| crystal | space group | system | method | result |
|---|---|---|---|---|
| Cu₂ZnSnTeSe₃(110) surface | Cm | terminated by Te over Zn | r2SCAN+rVV10 | work function φ 5.61 eV |
| scheelite-type YVO₄(114) surface | - | - | r²SCAN | surface energy γ 1.00 J m-2 |